DFT results

Crystal	Symmetry	System	Theory	Remark	Result
bixbyite indium(III) oxide	Ia-3, #206	complex of a C-for-O substitution and a Hf-for-In substitution	DFT-r2SCAN	C_O–Hf_In(+7) may not be converged	metastable (6+/7+) defect level above the top of the valence band 0.42 eV
Cu6Zn5Ge	P2/m	-	DFT-r2SCAN	-	K_0 130 GPa
I4/mmm Ba2ZrO4(001) on F-43m GaSb(100), fit 2	-	-	r²SCAN+rVV10	-	work of interfacial separation 1.04 J/m2; shortest film–substrate distance 1.88 angstrom; interface dipole barrier -2.87 eV
V3O(PO4)3	P21/m, #11	-	r²SCAN+U	-	μ_0M 0.20 T